Calculated properties

Within r2SCAN meta-GGA, AsC$_{2}$Zr$_{3}$ (P6$_{3}$/mmc) is found to have an elastic modulus c$_{11}$ of 325 GPa, an elastic modulus c$_{12}$ of 106 GPa, an elastic modulus c$_{13}$ of 120 GPa, an elastic modulus c$_{33}$ of 343 GPa and an elastic modulus c$_{44}$ of 151 GPa.
Al$_{3}$PtTi$_{2}$ (Cmmm) was studied in r2SCAN meta-GGA, where its elastic modulus c$_{11}$ equals 199 GPa, its elastic modulus c$_{12}$ equals 107 GPa, its elastic modulus c$_{13}$ equals 120 GPa, its elastic modulus c$_{22}$ equals 243 GPa, its elastic modulus c$_{23}$ equals 85.6 GPa and its elastic modulus c$_{33}$ equals 230 GPa.
C25H32N2O7 (P1) was studied in r2SCAN+rVV10, where its elastic modulus c$_{11}$ equals 17.8 GPa, its elastic modulus c$_{12}$ equals 6.9 GPa, its elastic modulus c$_{13}$ equals 6.4 GPa, its elastic modulus c$_{22}$ equals 24.5 GPa, its elastic modulus c$_{23}$ equals 5.1 GPa and its elastic modulus c$_{33}$ equals 22.1 GPa.
Within r2SCAN+rVV10, C26H22N4O6 (P-1) is found to have an elastic modulus c$_{45}$ of 3.1 GPa, an elastic modulus c$_{46}$ of 0.3 GPa and an elastic modulus c$_{56}$ of -1.3 GPa.
AgF$_{6}$Sr (P-1) was studied in r2SCAN meta-GGA, where its elastic modulus c$_{24}$ equals 9.0 GPa, its elastic modulus c$_{25}$ equals -0.9 GPa, its elastic modulus c$_{26}$ equals -9.1 GPa, its elastic modulus c$_{34}$ equals 13.1 GPa, its elastic modulus c$_{35}$ equals -4.8 GPa and its elastic modulus c$_{36}$ equals -6.1 GPa.
Within r2SCAN meta-GGA, Ag$_{4}$Pt (C2/m) is found to have an elastic modulus c$_{11}$ of 190 GPa, an elastic modulus c$_{12}$ of 88.4 GPa, an elastic modulus c$_{13}$ of 94.6 GPa, an elastic modulus c$_{22}$ of 197 GPa, an elastic modulus c$_{23}$ of 108 GPa and an elastic modulus c$_{33}$ of 172 GPa.
Within r2SCAN meta-GGA, YPdSn (Pnma) is found to have an elastic modulus c$_{44}$ of 45.5 GPa, an elastic modulus c$_{55}$ of 43.3 GPa and an elastic modulus c$_{66}$ of 38.7 GPa.
AuLa$_{8}$Zn$_{2}$ (C2/m) was studied in r2SCAN meta-GGA, where its elastic modulus c$_{11}$ equals 55.2 GPa, its elastic modulus c$_{12}$ equals 28.5 GPa, its elastic modulus c$_{13}$ equals 28.3 GPa, its elastic modulus c$_{22}$ equals 57.0 GPa, its elastic modulus c$_{23}$ equals 28.7 GPa and its elastic modulus c$_{33}$ equals 52.6 GPa.
Within r2SCAN meta-GGA, Mo$_{2}$Nb$_{2}$Ti$_{5}$ (C2/m) is found to have an elastic modulus c$_{46}$ of 1.6 GPa.
Ca4Ni2CuC5 (C2/m) was studied in r2SCAN meta-GGA, where its elastic modulus c$_{44}$ equals 29.9 GPa, its elastic modulus c$_{55}$ equals 76.2 GPa, its elastic modulus c$_{66}$ equals 15.3 GPa, its elastic modulus c$_{15}$ equals -24.3 GPa, its elastic modulus c$_{25}$ equals 2.9 GPa and its elastic modulus c$_{35}$ equals -19.9 GPa.
INaO$_{3}$ (Pnma) was studied in r2SCAN meta-GGA, where its elastic modulus c$_{44}$ equals 37.7 GPa, its elastic modulus c$_{55}$ equals 19.3 GPa and its elastic modulus c$_{66}$ equals 16.4 GPa.
Within r2SCAN+rVV10, C7H7Cl2NO2S (P-1) is found to have an elastic modulus c$_{11}$ of 17.5 GPa, an elastic modulus c$_{12}$ of 9.5 GPa, an elastic modulus c$_{13}$ of 10.3 GPa, an elastic modulus c$_{22}$ of 14.9 GPa, an elastic modulus c$_{23}$ of 9.9 GPa and an elastic modulus c$_{33}$ of 25.8 GPa.
P$_{6}$Pt$_{4}$Sr (C2/c) was studied in r2SCAN meta-GGA, where its elastic modulus c$_{46}$ equals -2.3 GPa.
Within r2SCAN meta-GGA, Au$_{6}$CuZn$_{5}$ (Cmmm) is found to have an elastic modulus c$_{11}$ of 198 GPa, an elastic modulus c$_{12}$ of 85.2 GPa, an elastic modulus c$_{13}$ of 139 GPa, an elastic modulus c$_{22}$ of 195 GPa, an elastic modulus c$_{23}$ of 135 GPa and an elastic modulus c$_{33}$ of 142 GPa.
Within r2SCAN meta-GGA, Bi$_{2}$LaO$_{6}$ (P-31m) is found to have an elastic modulus c$_{11}$ of 199 GPa, an elastic modulus c$_{12}$ of 111 GPa, an elastic modulus c$_{13}$ of 82.5 GPa, an elastic modulus c$_{33}$ of 109 GPa, an elastic modulus c$_{44}$ of 51.2 GPa and an elastic modulus c$_{15}$ of 12.2 GPa.
Within r2SCAN meta-GGA, Zr2AlSi2 (Immm) is found to have an elastic modulus c$_{11}$ of 238 GPa, an elastic modulus c$_{12}$ of 110 GPa, an elastic modulus c$_{13}$ of 89.1 GPa, an elastic modulus c$_{22}$ of 195 GPa, an elastic modulus c$_{23}$ of 80.3 GPa and an elastic modulus c$_{33}$ of 278 GPa.
Within r2SCAN meta-GGA, AuCu$_{2}$Y$_{3}$ (P4/mmm) is found to have an elastic modulus c$_{11}$ of 128 GPa, an elastic modulus c$_{12}$ of 55.8 GPa, an elastic modulus c$_{13}$ of 57.9 GPa, an elastic modulus c$_{33}$ of 128 GPa, an elastic modulus c$_{44}$ of 36.5 GPa and an elastic modulus c$_{66}$ of 36.4 GPa.
Within r2SCAN meta-GGA, perovskite-type BLuRh$_{3}$ is found to have an elastic modulus c$_{11}$ of 388 GPa, an elastic modulus c$_{12}$ of 112 GPa and an elastic modulus c$_{44}$ of 81.0 GPa.
Within r2SCAN+U, ushkovite (MgFe$_{2}$(PO$_{4}$)$_{2}$(OH)$_{2}$·8H$_{2}$O) is found to have an elastic modulus c$_{24}$ of 1.8 GPa, an elastic modulus c$_{25}$ of -1.6 GPa, an elastic modulus c$_{26}$ of -2.6 GPa, an elastic modulus c$_{34}$ of 11.3 GPa, an elastic modulus c$_{35}$ of -0.9 GPa and an elastic modulus c$_{36}$ of -2.7 GPa.
Ag2MnSiSe4 (I-42m) was studied in r2SCAN+rVV10, where its elastic modulus c$_{11}$ equals 68.9 GPa, its elastic modulus c$_{12}$ equals 52.9 GPa, its elastic modulus c$_{13}$ equals 51.1 GPa, its elastic modulus c$_{33}$ equals 75.8 GPa, its elastic modulus c$_{44}$ equals 14.1 GPa and its elastic modulus c$_{66}$ equals 20.9 GPa.
Within r2SCAN meta-GGA, AgPd$_{2}$Y (P4/mmm) is found to have an elastic modulus c$_{11}$ of 153 GPa, an elastic modulus c$_{12}$ of 91.1 GPa, an elastic modulus c$_{13}$ of 103 GPa, an elastic modulus c$_{33}$ of 167 GPa, an elastic modulus c$_{44}$ of 34.5 GPa and an elastic modulus c$_{66}$ of 22.3 GPa.
MgO$_{4}$Ti$_{2}$ (P1) was studied in r2SCAN+U, where its elastic modulus c$_{45}$ equals 0.9 GPa, its elastic modulus c$_{46}$ equals -2.5 GPa and its elastic modulus c$_{56}$ equals -24.0 GPa.
CrSe$_{3}$Y (Pnma) was studied in r2SCAN meta-GGA, where its elastic modulus c$_{11}$ equals 74.7 GPa, its elastic modulus c$_{12}$ equals 42.4 GPa, its elastic modulus c$_{13}$ equals 51.2 GPa, its elastic modulus c$_{22}$ equals 150 GPa, its elastic modulus c$_{23}$ equals 40.2 GPa and its elastic modulus c$_{33}$ equals 151 GPa.
Y4AuAl3 (P4/mmm) was studied in r2SCAN meta-GGA, where its elastic modulus c$_{11}$ equals 96.0 GPa, its elastic modulus c$_{12}$ equals 60.9 GPa, its elastic modulus c$_{13}$ equals 59.7 GPa, its elastic modulus c$_{33}$ equals 90.4 GPa, its elastic modulus c$_{44}$ equals 56.0 GPa and its elastic modulus c$_{66}$ equals 55.8 GPa.